Calculated properties

[DFT-r2SCAN] InGa4AlN3As3 in P3: cell volume = 206.1 Å³, number of atoms in the cell = 12
[DFT-r2SCAN] Ga4AsSb3 in I-42m: cell volume = 435.4 Å³, number of formula units Z = 2, volume per atom = 27.21 Å³
[DFT-PBEsol] Br3 Cs1 Sc1 in Pm-3m, no. 221: volume of the unit cell = 153.6 Å³, number of atoms in the cell = 5
[r2SCAN+rVV10] Ge1 Sc2 Te4 in Fd-3m, no. 227: volume of the conventional unit cell = 1787 Å³, number of atoms in the cell = 56, volume per atom = 31.91 Å³
[DFT-HSE06] Sn2InTe4 in P2/m: unit cell volume = 228.3 Å³, number of atoms in the cell = 7
[DFT-r2SCAN] Fe6 Ge6 Zn1 in P6/mmm, no. 191: cell volume V = 180.4 Å³, number of atoms in the cell = 13
[SCAN] B2 YRh in Pm-3m, no. 221: cell volume (Z = 1) = 39.55 Å³
[MACE-MPA-0 (machine-learned potential)] Mo1 Si4 Ti1 in F222, no. 22: unit cell volume (24 atoms) = 329.5 Å³, volume per atom = 13.73 Å³
[DFT-r2SCAN] Co3 Fe1 N4 in P-43m, no. 215: conventional cell volume (8 atoms) = 75.84 Å³, volume per atom = 9.480 Å³
[DFT-r2SCAN] B3 Ba5 C1 N1 O9 in C2221, no. 20: unit cell volume = 1238 Å³, number of atoms in the cell = 76
[DFT-r2SCAN] Co2 Ge2 Th1 in P4/nmm, no. 129: unit cell volume = 164.4 Å³, number of atoms in the cell = 10
[DFT-r2SCAN] Si5C in P3m1: unit cell volume (6 atoms) = 100.6 Å³
[r2SCAN+D3(BJ)] Mg1 O3 Sn2 in Cmme, no. 67: cell volume V (24 atoms) = 415.8 Å³
[DFT-r2SCAN] Ga1 In3 Se2 Te2 in F222, no. 22: unit cell volume = 959.7 Å³, number of formula units Z = 4
[DFT-PBEsol] S5 Ta2 in C2/c, no. 15: unit cell volume (28 atoms) = 573.2 Å³
[GAM] Nb1 Pt1 Zn1 in P-6m2, no. 187: unit-cell volume = 47.45 Å³, number of formula units Z = 1, volume per atom = 15.82 Å³
[DFT-r2SCAN] Si1 Sn1 in Pnnm, no. 58: cell volume = 215.8 Å³, number of formula units Z = 4, volume per atom = 26.98 Å³
[GFN1-xTB (tight binding)] ordered Sn0.25Si0.75 in C2, no. 5: cell volume V = 327.7 Å³, number of atoms in the cell = 16, volume per atom = 20.48 Å³
[PET-MAD-S 1.6 (machine-learned potential)] NaLaZn2Cd2P4 in Pm: volume of the unit cell (Z = 1) = 215.0 Å³
[DFT-r2SCAN] Al2 Ir1 in Fm-3m, no. 225: unit cell volume (Z = 4) = 200.3 Å³, volume per atom = 16.69 Å³
[DFT-PBEsol] Cd1 Mg1 S3 Zn1 in P3m1, no. 156: volume of the unit cell (6 atoms) = 132.9 Å³
[r2SCAN+rVV10] Au1 Cs1 Te1 in Pmma, no. 51: unit cell volume = 233.3 Å³, number of atoms in the cell = 6
[SevenNet-0 (machine-learned potential)] Bi1 Hf1 K1 O6 Sr1 in F-43m, no. 216: cell volume (Z = 4) = 585.3 Å³
[MACE-MPA-0 (machine-learned potential)] Ir1 Rh8 Ru1 V2 in C2/m, no. 12: unit cell volume = 336.2 Å³, number of formula units Z = 2, volume per atom = 14.01 Å³